[PBE] Na3YBr6 in P-31c: unit-cell volume = 656.4 Å³, number of atoms in the cell = 20
[r²SCAN+rVV10] ordered GaSb₀.₅P₀.₅ in P4̄m2: unit-cell volume (4 atoms) = 96.08 Å³